DFT results

K4P3 (space group Cmcm, No. 63); r2SCAN+SOC (remark: The undoped crystal's own electrons and holes change the coefficient by 10 μV/K or more up to 10²¹ per cm³ at 300 K, up to 10²¹ at 600 K and up to 10²¹ at 900 K, and the second set's often at heavier doping and lower temperature too. Those values, of which some even have their sign reversed, hang on the overlap, and on giving electrons and holes the same relaxation time. r2SCAN can close a real gap. HSE06 gives these bands no gap); intrinsic carrier conc. (T = 300 K) 2.1e+21 cm⁻³; intrinsic carrier conc. (T = 600 K) 2.1e+21 cm⁻³; intrinsic carrier conc. (T = 900 K) 2.1e+21 cm⁻³
CdAg2GeTe3Se (space group Cm, No. 8); r2SCAN+SOC (remark: The undoped crystal's own electrons and holes change the coefficient by 10 μV/K or more up to 10¹⁸ per cm³ at 300 K, up to 10¹⁹ at 600 K and up to 10²⁰ at 900 K, and the second set's often at heavier doping and lower temperature too. Those values, of which some even have their sign reversed, hang on the gap, and on giving electrons and holes the same relaxation time. r2SCAN usually makes a gap too narrow. HSE06 gives these bands a gap of 0.50 eV); intrinsic carrier conc. (T = 300 K) 1.3e+17 cm⁻³; intrinsic carrier conc. (T = 600 K) 2.4e+18 cm⁻³; intrinsic carrier conc. (T = 900 K) 1.2e+19 cm⁻³
GaCuTeS (space group Cc, No. 9); r2SCAN+SOC (remark: The undoped crystal's own electrons and holes change the coefficient by 10 μV/K or more up to 10¹⁸ per cm³ at 900 K, and the second set's often at heavier doping and lower temperature too. Those values hang on the gap, and on giving electrons and holes the same relaxation time. r2SCAN usually makes a gap too narrow. HSE06 gives these bands a gap of 1.55 eV); intrinsic carrier conc. (T = 600 K) 2.5e+15 cm⁻³; intrinsic carrier conc. (T = 900 K) 1.2e+17 cm⁻³
AlScCO (space group R-3m, No. 166); HSE06+SOC; intrinsic carrier conc. (T = 600 K) 1.5e+15 cm⁻³; intrinsic carrier conc. (T = 900 K) 1.2e+17 cm⁻³
Bi2Ca4O (space group I4/mmm, No. 139); r2SCAN+SOC (remark: The undoped crystal's own electrons and holes change the coefficient by 10 μV/K or more up to 10¹⁸ per cm³ at 900 K, and the second set's often at heavier doping and lower temperature too. Those values hang on the gap, and on giving electrons and holes the same relaxation time. r2SCAN usually makes a gap too narrow. HSE06 gives these bands a gap of 0.87 eV); intrinsic carrier conc. (T = 300 K) 1.5e+13 cm⁻³; intrinsic carrier conc. (T = 600 K) 2.9e+16 cm⁻³; intrinsic carrier conc. (T = 900 K) 5e+17 cm⁻³
PdAg2F6 (space group P4_2/mnm, No. 136); r2SCAN+SOC (remark: The undoped crystal's own electrons and holes change the coefficient by 10 μV/K or more up to 10¹⁸ per cm³ at 600 K and up to 10²⁰ at 900 K, and the second set's often at heavier doping and lower temperature too. Those values, of which some even have their sign reversed, hang on the gap, and on giving electrons and holes the same relaxation time. r2SCAN usually makes a gap too narrow; The holes are so heavy that they may hop rather than move in bands, which the calculation assumes); intrinsic carrier conc. (T = 600 K) 9.9e+16 cm⁻³; intrinsic carrier conc. (T = 900 K) 4.1e+18 cm⁻³
SnMgTe2 (space group R-3m, No. 166); r2SCAN+SOC (remark: The undoped crystal's own electrons and holes change the coefficient by 10 μV/K or more up to 10¹⁹ per cm³ at 300 K, up to 10²⁰ at 600 K and up to 10²⁰ at 900 K, and the second set's often at heavier doping and lower temperature too. Those values, of which some even have their sign reversed, hang on the overlap, and on giving electrons and holes the same relaxation time. r2SCAN can close a real gap. HSE06 gives these bands no gap); intrinsic carrier conc. (T = 300 K) 2.3e+19 cm⁻³; intrinsic carrier conc. (T = 600 K) 3.8e+19 cm⁻³; intrinsic carrier conc. (T = 900 K) 6e+19 cm⁻³
Cu2CdGeSe4 (copper cadmium germanium selenide) (space group Pc, No. 7); HSE06+SOC; intrinsic carrier conc. (T = 600 K) 3e+15 cm⁻³; intrinsic carrier conc. (T = 900 K) 1.1e+17 cm⁻³
LaTiGe3 (space group P63/mmc); HSE06+SOC; intrinsic carrier conc. (T = 300 K) 1.2e+21 cm⁻³; intrinsic carrier conc. (T = 600 K) 1.3e+21 cm⁻³; intrinsic carrier conc. (T = 900 K) 1.4e+21 cm⁻³
Sm4O4Se3 (space group Amm2, No. 38); r2SCAN+SOC; intrinsic carrier conc. (T = 900 K) 4.9e+15 cm⁻³
Bi2Ir (space group P2_1/c, No. 14); HSE06+SOC; intrinsic carrier conc. (T = 300 K) 1.6e+18 cm⁻³; intrinsic carrier conc. (T = 600 K) 1.1e+19 cm⁻³; intrinsic carrier conc. (T = 900 K) 4e+19 cm⁻³
Cu2MoS4 (space group P-42m); r2SCAN+SOC (remark: The undoped crystal's own electrons and holes change the coefficient by 10 μV/K or more up to 10¹⁸ per cm³ at 900 K, and the second set's often at heavier doping and lower temperature too. Those values hang on the gap, and on giving electrons and holes the same relaxation time. r2SCAN usually makes a gap too narrow. HSE06 gives these bands a gap of 1.82 eV); intrinsic carrier conc. (T = 600 K) 3.6e+15 cm⁻³; intrinsic carrier conc. (T = 900 K) 3.5e+17 cm⁻³